Li4AlIrO6 in C2 was studied in r2SCAN, where its DOS at the Fermi level equals 0.11 per eV per atom. non-crystalline silicon calcium oxide (Ca/(Si+Ca) = 0.22) was studied in r2SCAN with HSE06's shift (remark: a learned potential made the glass), where its calculated optical band gap E_g from the Tauc plot equals 6.897 eV and its n(633 nm) equals 1.542. orthorhombic HfZrGe4 (hafnium zirconium germanide) in Amm2 was studied in r2SCAN, where its mean Bader basin volume V_Bader of Hf equals 14.3 Å³, its mean Bader basin volume V_Bader of Zr equals 14.4 Å³ and its mean Bader basin volume V_Bader of Ge equals 19.9 Å³. Within r2SCAN, the L21 Ni2HfAl(1 1 1) surface (top layer Ni, then Al) is found to have a work function of 4.2 eV. triclinic Sr5Mo2N7 (strontium molybdenum nitride) in P-1 was studied in r2SCAN+SOC (remark: The undoped crystal's own electrons and holes change the coefficient by 10 μV/K or more up to 10¹⁸ per cm³ at 900 K, and the second set's often at heavier doping and lower temperature too. Those values hang on the gap, and on giving electrons and holes the same relaxation time. r2SCAN usually makes a gap too narrow. HSE06 gives these bands a gap of 2.09 eV; The holes are so heavy that they may hop rather than move in bands, which the calculation assumes), where its undoped Seebeck coefficient α at 900 K (scattering rate ∝ DOS) equals -779 uV/K. tetragonal Li4TaO4 (lithium tantalum oxide) in I4/m was studied in r2SCAN, where its C11 equals 129 GPa, its C12 equals 69.0 GPa, its C13 equals 53.0 GPa, its C33 equals 136 GPa, its C44 equals 35.5 GPa and its C66 equals 90.5 GPa. non-crystalline hafnium lanthanum strontium aluminum oxide (La/(Hf+La+Sr+Al) = 0.24, Sr/(Hf+La+Sr+Al) = 0.24, Al/(Hf+La+Sr+Al) = 0.21) was studied in r2SCAN+rVV10 (remark: a learned potential made the glass), where its harmonic c_V at 500 K equals 0.407 kJ/(kg K) and its harmonic c_V at 600 K equals 0.420 kJ/(kg K). Within r2SCAN, monoclinic Na2BiNpO6 (sodium bismuth neptunium oxide) in P21/c is found to have a Bi 6s orbital occupancy per atom of 1.8, a bismuth 6s band centre (filled states only, valence band top at zero) of -8.27 eV, a Bi 6p orbital occupancy per atom of 1.2, a bismuth 6p band centre (filled states only, valence band top at zero) of -4.31 eV, a Np 6d orbital occupancy per atom of 1.8 and a neptunium 6d band centre (filled states only, valence band top at zero) of -4.00 eV. Within r2SCAN, rhombohedral Sc-Ag-Zn-Ga compound Sc4Ag2ZnGa in R-3m is found to have a plasma energy ħω_p of 3.94 eV, a v_F,rms of 4.18 ×10⁵ m/s, a ρ_0λ product of 14.1 ×10⁻¹⁶ Ω m², a lowest Drude plasma frequency of 3.93 eV, a maximum Drude plasma frequency of 3.96 eV and a ρλ product along the best axis of 13.9 ×10⁻¹⁶ Ω m². Pb2HgZnS4 in R3m was studied in MACE-MPA-0 (machine-learned potential), where its cell volume per atom equals 29 Å³ per atom. Within r2SCAN, tetragonal BaSrCu2S2F2 in P4mm is found to have a conduction-band effective mass parallel to the ab plane of 0.37 mₑ and a m_e* along c of 4.4 mₑ. Within SevenNet-0 (machine-learned potential), trigonal Mg2HgCdTe4 (magnesium mercury cadmium telluride) in P3m1 is found to have a bulk modulus of 36 GPa. Within r2SCAN, PtAgSn6 in R-3 is found to have a cell volume per atom of 25 Å³ per atom. Within PBEsol, TaGe2 in Pnma (on the lattice of MoGe2) is found to have a mean density of states in a window of roughly ±0.4 eV centred on E_F of 0.460 states/eV per atom, a G_VRH of 112.1 GPa, a Young's modulus (Voigt–Reuss–Hill average) of 286.1 GPa, a ν (Hill average) of 0.276, a polycrystalline longitudinal elastic wave velocity v_l of 5.573 km/s and a transverse sound velocity v_t of the polycrystalline aggregate of 3.098 km/s. Within HSE06, monoclinic FrRbK2Cl4 (francium rubidium potassium chloride) in P2/m is found to have a calculated lowest direct bandgap of 5.954 eV and a median energy of optical excitations of 11.87 eV. Within r2SCAN+U, triclinic LiMn2(P2O7)2 in P1 is found to have a mean Bader basin volume V_Bader of Li of 3.6 Å³, a mean Bader basin volume V_Bader of Mn of 7.3 Å³, a mean Bader basin volume V_Bader of P of 2.8 Å³ and a mean Bader basin volume V_Bader of O of 15.5 Å³.